First-principles data

PET-OMAD-S+D3(BJ) (machine-learned potential) gives P2SSe2 in C2/m (remark: doubtful: it relaxed to a cell whose proportions differ from the given one's by over 8%) a cell volume V (20 atoms) of 371.9 Å³ and a volume per atom of 18.59 Å³.